r2SCAN gives monoclinic ScAl₃N₄ (Pm) a cell volume of 90.63 Å³ and a number of atoms in the cell of 8. r2SCAN-L gives tetragonal Ir₃Pd₅ (P4/mmm) a cell volume (8 atoms) of 119.5 Å³ and a volume per atom of 14.94 Å³. r2SCAN predicts that cubic Mg₆Ni₁₆Si₇ (Fm3̄m) has a cell volume V (116 atoms) of 1407 Å³. SevenNet-0 (machine-learned potential) gives rhombohedral K₅AuCSe (R3m) a unit cell volume (hexagonal axes, 24 atoms) of 1000 Å³. r2SCAN predicts that orthorhombic Nb₈Pd (Fmmm) has a cell volume (36 atoms) of 634.3 Å³ and a volume per atom of 17.62 Å³. r2SCAN predicts that potassium electro-sodalite (K₄Al₃Si₃O₁₂) has a volume of the conventional unit cell (Z = 2) of 797.3 Å³. r2SCAN gives NbWMo2 (Fm-3m) a cell volume of 258.7 Å³ and a number of atoms in the cell of 16. PBEsol gives Ti2W3 (R-3m) a volume of the conventional unit cell (hexagonal axes) of 234.2 Å³, a number of formula units Z of 3 and a volume per atom of 15.61 Å³. PBE predicts that tetragonal PbClBr (P4/nmm) has a conventional cell volume of 190.3 Å³ and a number of formula units Z of 2. r2SCAN predicts that orthorhombic Al₁₀N₈AsP (C222) has a volume of the conventional unit cell (40 atoms) of 484.6 Å³. r2SCAN gives MgZnGe2As4 (P2221) a cell volume V of 377.6 Å³ and a number of formula units Z of 2. PBE predicts that tetragonal La₂NiCdSb₄ (P4̄m2) has a volume of the conventional unit cell of 209.9 Å³, a number of atoms in the cell of 8 and a volume per atom of 26.24 Å³. r2SCAN gives tetragonal BeInAlSiP₄ (I4̄) a unit-cell volume (16 atoms) of 313.0 Å³. PBE predicts that monoclinic Ta₂TiCN₂ (Pm) has a unit cell volume (6 atoms) of 68.61 Å³. LDA predicts that rhombohedral SnSi₃ (R3m) has a unit cell volume (hexagonal axes) of 277.5 Å³ and a number of formula units Z of 3. optB86b-vdW predicts that trigonal NbMo₂SiC₄ (P3m1) has a cell volume V of 98.17 Å³, a number of formula units Z of 1 and a volume per atom of 12.27 Å³.